Computed values

Task: estimate the MACE-MPA-0 (machine-learned potential) result for LiZn2GaO4 in I-42m.
Answer: cell volume V 189.6 Å³ and number of atoms in the cell 16

Q: What does r2SCAN give for Ag₄CuI₄Br in I4̄?
A: The cell volume V (Z = 2) is 654.0 Å³.

Q: What does PET-MAD-S 1.6 (machine-learned potential) give for TiMo in Cmmm?
A: The cell volume V (4 atoms) is 63.95 Å³ and the volume per atom is 15.99 Å³.

Q: What does r2SCAN give for BaPt₄Zn₉ in I4/mcm?
A: The cell volume V is 922.3 Å³ and the number of atoms in the cell is 56.

Q: What does PET-OMat-S (machine-learned potential) give for Cu₃TaSe₂Te₂ in Cmm2?
A: The cell volume V is 402.6 Å³ and the number of atoms in the cell is 16.

Q: What does r2SCAN give for Zr2TaNbGe2 in Immm?
A: The cell volume V is 223.6 Å³ and the number of formula units Z is 2.

Task: estimate the PBEsol result for CdMgTe₂ in P4/mmm.
Answer: cell volume V 106.3 Å³, number of formula units Z 1 and volume per atom 26.57 Å³

Q: What does SOGGA give for Sr₄MgZnSb₄ in Cm?
A: The cell volume V is 635.2 Å³, the number of formula units Z is 2 and the volume per atom is 31.76 Å³.